We ran r²SCAN + spin-orbit coupling on monoclinic Zr$_{4}$Fe$_{2}$In$_{5}$ (space group P2/m, no. 10) and found that its magnetization due to electron spin is 0.09 T. We ran r²SCAN + spin-orbit coupling on trigonal K$_{2}$LiMnH$_{6}$ (space group P$\bar{3}$m1, no. 164) and found that its magnetization due to electron spin is 0.17 T. We ran r²SCAN + spin-orbit coupling on MnCoNi2 (space group I4/mmm) and found that its magnetization due to electron spin is 1.75 T. When tetragonal V$_{4}$NiPt$_{5}$ (space group P4/mmm, no. 123) is calculated with r²SCAN + spin-orbit coupling, the magnetization due to electron spin is 0.07 T.